First-principles data

HSE06 gives CuIn$_2$S$_3$Se [P1, No. 1] a calculated VBM–CBM gap of 0.17 eV.
DD-r2SCANH with spin-orbit coupling predicts that Ag$_2$BeGeSe$_4$ [I$\bar{4}$, No. 82] has a calculated VBM–CBM gap of 1.82 eV.
r2SCAN+rVV10 gives CsTl2HgBr6 [Cm] a calculated VBM–CBM gap of 0.00 eV.
HSE06 gives CaF$_8$Sb$_2$ [C2/m, No. 12] a calculated VBM–CBM gap of 5.82 eV.
HSE06 gives F$_6$LiMnV [P4$_2$nm, No. 102] a calculated VBM–CBM gap of 3.69 eV.
LDA (VWN) predicts that CuNiSb [P4/nmm, No. 129] (constrained to the RhNiSb lattice) has a calculated VBM–CBM gap of 0.00 eV.
vdW-DF3-opt2 gives CdI2-type S$_2$Si [P$\bar{3}$m1, No. 164] (uniaxial strain ε = +1% along [11$\bar{2}$0]) a calculated VBM–CBM gap of 1.22 eV.
HSE06 gives Heusler HfRu$_2$Sn [Fm$\bar{3}$m, No. 225] (remark: doubtful) a calculated VBM–CBM gap of 0.40 eV.